Task: estimate the DFT-r2SCAN result for the 189Os Mössbauer spectrum of tetragonal TlOsO₄ (I4₁/a).
Answer: Os IS (vs. 189Ir source) -2.57 mm/s

Task: estimate the DFT-r2SCAN result for monoclinic Ag₂Hf(BO₃)₂ (C2/m).
Answer: occupation n_2p per O atom 5.0 and occupied O 2p band center relative to the valence band maximum -3.51 eV

Q: What does r2SCAN and r2SCAN+rVV10 give for hexagonal W₂MoTe₂Se₄ (P6̄m2)?
A: The largest ω_LO among the polar modes is 302 cm⁻¹.

Task: estimate the DFT-r2SCAN result for BaZnO2 (Cmcm).
Answer: average Ba vibrational frequency ω_av 106 cm⁻¹, average Zn vibrational frequency ω_av 191 cm⁻¹ and average O vibrational frequency ω_av 342 cm⁻¹

Task: estimate the DFT-r2SCAN result for tetragonal ZnBeS₂ (I4̄2d) (temperature: 300 K).
Answer: grain-interior phonon thermal conductivity parallel to a at 100 nm grain size 7.0 W/mK, κ_L along b in a single 100 nm grain 7.0 W/mK and lattice thermal conductivity κ_L of an individual 100 nm crystallite along the c axis 6.5 W/mK

Task: estimate the HSE06+SOC result for holes in ilmenite-type MgSnO3 (R-3).
Answer: Seebeck coefficient at 300 K and a carrier concentration of 1e+18 cm⁻³ 745 uV/K, Seebeck coefficient at 300 K and a carrier concentration of 1e+19 cm⁻³ 547 uV/K, Seebeck coefficient at 300 K and a carrier concentration of 1e+20 cm⁻³ 350 uV/K and Seebeck coefficient at 300 K and a carrier concentration of 1e+21 cm⁻³ 168 uV/K

Task: estimate the r2SCAN+SOC result for tetragonal CsAuBr₃ perovskite (I4/mmm) (remark: The undoped crystal's own electrons and holes change the coefficient by 10 μV/K or more up to 10¹⁹ per cm³ at 600 K and up to 10¹⁹ at 900 K, and the second set's often at heavier doping and lower temperature too. Those values hang on the gap, and on giving electrons and holes the same relaxation time. r2SCAN usually makes a gap too narrow. HSE06 gives these bands a gap of 0.72 eV).
Answer: intrinsic a-axis thermopower at 300 K -56 uV/K, intrinsic a-axis thermopower at 600 K -36 uV/K, intrinsic a-axis thermopower at 900 K -25 uV/K, Seebeck coefficient S_c of the undoped material at 300 K 844 uV/K, Seebeck coefficient S_c of the undoped material at 600 K 515 uV/K and Seebeck coefficient S_c of the undoped material at 900 K 395 uV/K

Q: What does r2SCAN+U shifted to the HSE06 gap give for Mn3Ti(PO4)4 (Pm)?
A: The principal index of refraction at λ = 589 nm with vibration direction 22° from c is 1.62, the refractive index along the b axis at 589 nm is 1.92 and the 589 nm refractive index along an indicatrix axis inclined at 22° to a is 1.93.

Q: What does AMSET (on r2SCAN's bands) give for cubic Sc₃InO₆ (Ia3̄) (wavelength: 193, thickness: 1200, diameter: 40, bias: 3, gap: HSE06, bands: semilocal)?
A: The electron mobility in the photodiode is 184.5 cm²/(V s).

Task: estimate the DFT-r2SCAN result for tetragonal ScHfP₂ (I4₁/amd).
Answer: Sc 3d PDOS at E_F (states/eV/Sc atom) 0.39, Hf 5d PDOS at E_F (states/eV/Hf atom) 0.67 and P 3p PDOS at E_F (states/eV/P atom) 0.11

Q: What does r2SCAN+rVV10 give for ZnTiO₃(0001) [R3̄] with a WS₂(0001) [P6₃/mmc] overlayer?
A: The W_sep is 0.45 J m-2, the shortest nearest-neighbour distance across the interface is 2.74 Å and the interfacial dipole energy is -0.54 eV.

Task: estimate the r2SCAN+rVV10 result for rhombohedral Sc₃Te₄ (R3m).
Answer: mean Bader effective charge Q_B of Sc 1.61 e and mean Bader effective charge Q_B of Te -1.21 e